DFT results

potassium magnesium zinc arsenide (KMg2Zn2As3) in #166 | r²SCAN | volume of the conventional unit cell (hexagonal axes, 24 atoms) 561.1 Å³
barium yttrium copper sulfide (BaYCuS3) in #63 | HSE06 | volume of the conventional unit cell 556.1 Å³ | number of formula units Z 4 | volume per atom 23.17 Å³
Cr2SnO5 in Cmcm | r2SCAN+U+rVV10 | volume of the conventional unit cell (32 atoms) 376.6 Å³
La2TeI2 in R-3m | rev-vdW-DF2 | volume of the conventional unit cell (hexagonal axes) 572.7 Å³ | number of atoms in the cell 15
Mn1 O1 Se1 Tl1 in #129 | BEEF-vdW | volume of the conventional unit cell (Z = 2) 183.4 Å³
Ta-V-Mo compound TaVMo in #74 | PET-OMAD-S (machine-learned potential) | volume of the conventional unit cell (Z = 4) 187.1 Å³
NiHf2GeTe5 in P-3m1 | r2SCAN+rVV10 | volume of the conventional unit cell (72 atoms) 1933 Å³
Be3HgZn2Te6 in Cm | PBEsol | volume of the conventional unit cell 621.0 Å³ | number of atoms in the cell 24
Ba1 Eu1 S4 Si1 in #11 | r2SCAN+rVV10 | volume of the conventional unit cell (14 atoms) 349.3 Å³
In5NAs4 in Imm2 | HSE06 | volume of the conventional unit cell 506.1 Å³ | number of formula units Z 2 | volume per atom 25.31 Å³
Ba1 Br2 Cl2 Sr1 in #99 | PBEsol | volume of the conventional unit cell 191.7 Å³ | number of formula units Z 1
hafnium niobium selenide (Hf3Nb6Se) in #63 | r²SCAN | volume of the conventional unit cell 759.6 Å³ | number of atoms in the cell 40 | volume per atom 18.99 Å³
L21 Cu2MnIn | r²SCAN | volume of the conventional unit cell (16 atoms) 235.0 Å³
Hf-V compound HfV2 in #194 | r²SCAN | volume of the conventional unit cell 200.0 Å³ | number of formula units Z 4 | volume per atom 16.67 Å³
Ba-Pt-Ga compound BaPtGa2 in #63 | r²SCAN | volume of the conventional unit cell 380.2 Å³ | number of atoms in the cell 16
gallium aluminum arsenide (GaAl6As7) in #160 | PBEsol+D3(BJ) | volume of the conventional unit cell (hexagonal axes, 42 atoms) 935.9 Å³